First-principles data

When cotunnite-type ZrO2 is calculated with MACE-MPA-0 (machine-learned potential), the heat of formation is -3.4 eV/atom. Measurements on ZrO2 (baddeleyite, P21/c) find a formation enthalpy of -258.2 kcal/mol.